Calculated properties

## rutile ZnF2 [P42/mnm], F vacancy, in the growth that favours it most
r2SCAN with HSE06 band edges results
formation energy with the Fermi level at midgap: -0.29 eV

## orthorhombic Ag3PS4 [Pmn21], germanium replacing silver (Ge(Ag)) (site 1 of 2), 1 in 12
HSE06 results
remark: doubtful: it includes the strain energy of another functional's geometry
ΔE_sub: 1.80 eV

## KAgF3 [Pnma]
r²SCAN results
C44: 10.2 GPa
C55: 22.2 GPa
C66: 15.7 GPa

## monoclinic YbO(OH) [P21/m]
r²SCAN results
density of states effective mass for electrons: 21 mₑ
effective density of states in the conduction band at 300 K: 2.3e+21 cm⁻³
energy of the next same-spin conduction band above the lowest conduction band: 0.00 eV
effective hole mass: 4.3 mₑ
valence-band density-of-states effective mass: 6.6 mₑ
300 K effective density of valence-band states NV: 4.3e+20 cm⁻³

## orthorhombic K2LiCrSe4 [Fddd]
HSE06 results
theoretical electronic band gap: 0.38 eV

## PdCuZn3 [I4mm], (001) surface
r²SCAN results
E_surf: 1.18 J/m²

## orthorhombic Cs2AgVS4 [Fddd]
r2SCAN+rVV10 and r2SCAN results
wavenumber of the most intense infrared band: 450 cm^-1
integrated molar absorption coefficient of the strongest IR band: 547 km/mol
total intensity of the IR-active modes: 1325 km/mol
maximum polar-mode LO frequency ωLO: 479 cm^-1

## monoclinic MgCdTeS [Cm]
OFR2 results
volume: 27.9 Å³/atom

## low-temperature monoclinic BaBiO3(111) [P21/c]
r²SCAN results
E_surf: 0.63 J/m²

## hexagonal Mg4Pt2InAl [P-6m2], cadmium replacing indium (Cd(In)), 1 in 4
r2SCAN+SOC results
ΔE_sub: 0.63 eV

## hexagonal VP (10-10)/cubic ZnSe (110) contact
r2SCAN+rVV10 with HSE06 band edges results
remark: this method failed a lab check: a barrier's change between two metals on one substrate
n-SBH: 0.933 eV
p-SBH: 1.41 eV

## LaPd2PtGe [I4mm]
r²SCAN results
450 nm reflectance: 48 %
550 nm reflectance: 50 %
633 nm reflectance: 52 %
650 nm reflectance: 52 %